DFT-r2SCAN run on Co2WN3 in Imm2, (031) surface finished: specific surface energy = 1.34 J m⁻²
DFT-r2SCAN run on (101)-oriented Sr3Ti2O6 surface in I4/mmm, t_film = 7.6 Å finished: specific surface energy = 1.04 J m⁻²
DFT-r2SCAN run on Ba10Gd2Y3Cu15O35 in P2/m, (010) surface finished: specific surface energy = 0.77 J m⁻²
r2SCAN+rVV10 run on (011)-oriented Sr2HgAs2 surface in Cmc21 finished: specific surface energy = 0.80 J m⁻²
DFT-r2SCAN run on Ni2Mo3O8 in P63mc, (10-12) surface (remark: may be polar) finished: specific surface energy = 1.36 J m⁻²
DFT-r2SCAN run on (110)-oriented Pt3In7 surface in Im-3m, terminated by half a plane of In, with Pt beneath finished: specific surface energy = 0.96 J m⁻²
r2SCAN+rVV10 run on Bi2OSe2 in P4/nmm, (001) surface, ending in Se over Bi finished: specific surface energy = 0.28 J m⁻²
DFT-r2SCAN run on (101)-oriented scheelite-type lead tungstate surface in I41/a finished: specific surface energy = 0.33 J m⁻²
r2SCAN+rVV10 run on (130)-oriented K2PdBi2 surface in Cmcm (remark: may be polar) finished: specific surface energy = 0.41 J m⁻²
HISS+SOC run on YScTe3 in P21/m, (010) surface, 8.4 Å film (remark: doubtful: it includes the strain energy of another functional's geometry) finished: specific surface energy = 0.55 J m⁻²
r2SCAN+rVV10 run on (100)-oriented Sr2IrO5 surface in Pnma finished: specific surface energy = 1.02 J m⁻²
r2SCAN+rVV10 run on (010)-oriented W(NH3)O3 surface in Pc finished: specific surface energy = 0.61 J m⁻²